Simulation summary

At the r2SCAN+DMFT at 600 K with U = 3.8 eV and a fixed double counting level, Ti6PtIn (Fm-3m) (u: 3.8, double counting: fixed, bands: r2scan, kelvin: 600) shows a magnetic-ion contribution to the states at the poorer edge of the DMFT gap (0 if there is no gap or a wide band sets it) of 0.00 %. According to r2SCAN+rVV10 shifted to the HSE06 gap, C10H13BrO4S (P-1) has a static refractive index n(0) of 1.70, an ε∞ of 2.90, a 589 nm refractive index of 1.73, an optical anisotropy Δn in the long-wavelength limit of 0.094, a refractive-index anisotropy at 589 nm of 0.110 and an Abbe number Vd of 39. According to HSE06, the (100) surface of Sr2Ti2AsSbOF2 (I4mm) (8.1 Å film) has an E_vac − E_CBM of 2.36 eV. At the r2SCAN+U level, a neutral O vacancy in NiTh(BO3)2 (R-3) (O-rich) shows a defect formation enthalpy ΔHf of 7.51 eV. At the r2SCAN+rVV10 level, the CuS2 (100)/RbAlF4 (001) interface shows a shortest film–substrate distance of 3.46 Å and an interface dipole of 0.11 eV. At the r2SCAN+rVV10 level, Ag2MnP2S6 (C2/c) shows a K0 of 42 GPa. At the r2SCAN level, Gd2TiMoO8 (I-4) shows a ΔE_hull of 0.0 meV atom⁻¹, a cohesive energy Ec of 6.63 eV atom⁻¹ and a density ρ of 6.47 g/cc. At the PBEsol level, Ga12Al6O2N13As3 (P3) (widely separated impurity pair) shows a DOS near EF (about ±0.4 eV) of 0.116 states/eV per atom.